DFT results

compound	symmetry	system	theory	remark	result	experimental value
Hg3MnTe4	P-43m	-	r²SCAN+rVV10	-	E_hull 13 meV per atom; energy of cohesion 2.21 eV atom⁻¹; density ρ 7.18 g/cm3; ΔHf (incl. SOC) -0.260 eV atom⁻¹	-
Au2Ca5Ir	Pbam	-	DFT (r2SCAN)	-	energy width ΔE of the hyperbolic window 0.00 eV; mean interband ε″ (800–2500 nm) 35	-
cubic InP	F-43m	Sn(In)–Be(In) pair	DFT (r2SCAN)	-	lowest obtained energy ΔE_min at 5.91 Å defect spacing and charge 0, measured from the closest-pair configuration 0.06 eV	-
Au8GeIn2	Immm	-	DFT (r2SCAN)	-	L* 87; a* value 0.00; CIELAB b* 6; colour coordinate C* (CIELAB) 6	-
Al2BaS4	Cccm	-	PET-MAD-S 1.6+D3(BJ) (machine-learned potential)	without LO-TO splitting	highest phonon wavenumber at q = 0 (without LO–TO splitting) 531 cm-1	-
Rh2Si	Pnma	-	DFT (r2SCAN)	-	density ρ 9.86 g/cm3; decomposition energy ΔEd (compound minus competing phases) -33 meV per atom; energy of cohesion 5.93 eV atom⁻¹; electronic DOS g(EF) 0.75 per eV per atom	density = 9.899 g/cm³ (PbCl2 type, X-ray density)
AgO8P2Sr2	C2/m	-	DFT (r2SCAN)	-	E_hull 4 meV per atom; energy of cohesion 5.35 eV atom⁻¹; density ρ 4.07 g/cm3	-
Nb6FeRh	Pm-3	neutral Nb-on-Rh antisite, 32-atom cell, from the pure elements	DFT-PBEsol	-	E_form 1.63 eV	-
Ge3SSe2	C2/m	-	r²SCAN with spin–orbit coupling	The undoped crystal's own electrons and holes change the coefficient by 10 μV/K or more up to 10¹⁸ per cm³ at 300 K, up to 10¹⁹ at 600 K and up to 10¹⁹ at 900 K, and the second set's often at heavier doping and lower temperature too. Those values hang on the overlap, and on giving electrons and holes the same relaxation time. r2SCAN can close a real gap. HSE06 gives these bands a gap of 0.15 eV	S_undoped(300 K) 61 uV/K; S_undoped(600 K) 49 uV/K; S_undoped(900 K) 43 uV/K	-
Cu2Mn2N	P4/mmm	-	DFT (r2SCAN)	-	cell volume per atom 12.0 Å3/atom	-
Ba2FN	R-3m	-	r²SCAN shifted to the HSE06 gap	-	theoretical offset of the absorption onset above the band gap 0.20 eV; optical absorption edge at 10 μm⁻¹ (direct transitions only) 2.98 eV; α_dir(589 nm) 1.0 per μm; photovoltaic efficiency limit of a 0.5 μm film from direct optical transitions 20.1 %	-
Bi2O6Ru	P4_2/mnm	-	DFT (r2SCAN)	-	mean Bader effective charge QB of Bi 2.16 e; mean Bader effective charge QB of Ru 2.10 e; mean Bader effective charge QB of O -1.07 e	-
BaGeO3	P212121	K on Ba's site	r²SCAN with HSE06 band edges	-	300 K emission peak width (FWHM) for capture of a CBM electron by the 0 charge state 0.69 eV	-
Ba2I2MgTe2	I4/mmm	-	DFT (r2SCAN)	-	min. optical phonon freq. at Γ (imag. as negative) -41.73 cm-1; direction-averaged optical dielectric constant 4.838; n∞ (orientational average) 2.200	-
F6Mg2Mn	P4_2/mnm	-	r²SCAN+U	-	shear modulus of elasticity 44.0 GPa; Young's modulus E 115 GPa; ν 0.31; density ρ 3.46 g/cm3; bulk modulus of elasticity 101 GPa; universal anisotropy factor AU 1.6	-
Sr4BiS2	Cmcm	-	r²SCAN+rVV10	-	effective mass of holes in the c direction 3.8 m0; b-axis hole mass mh,b 7.0 m0; a-axis hole effective mass 10 m0	-
cubic YPd3 (100)/hexagonal NbAu2 (11-20) junction	-	-	r²SCAN+rVV10	-	W_sep 3.42 J/m2; shortest interatomic distance across the interface 2.58 Å; Φ(film) − Φ(substrate) -0.29 eV	-
BCFeSc	P4/nmm	-	DFT (r2SCAN)	-	C11 278 GPa; C12 136 GPa; C13 75.8 GPa; C33 354 GPa; C44 88.8 GPa; C66 160 GPa	-
F6In2Ti	C2/m	(010) surface plane, t_film = 11.3 Å	hybrid DFT (HSE06)	-	surface ionisation energy 6.45 eV	-
C4Nb2TaW	Pmm2	-	DFT (r2SCAN)	-	electronic DOS in a window of about ±0.2 eV centered on the Fermi energy 0.596 states/eV per atom	-
CuRhSnS4	Imma	at 600 K	DFT (r2SCAN)	-	median mean free path (MFP) of heat-conducting phonons 46 nm; median group velocity vg of the heat carriers 2.7 km s⁻¹; median relaxation time of heat-carrying phonons 16 ps	-
Fe2Li2Mo3O12	Pbcn	-	r²SCAN+U	-	mean Fe spin magnetic moment including the spin polarization it induces 4 μB	-
ordered InP0.6Sb0.4	Imm2	-	HISS	-	theoretical direct band gap 0.551 eV	-
BiClZn	Cmcm	-	r²SCAN+D3(BJ)	-	cell volume per atom 28.0 Å3/atom	-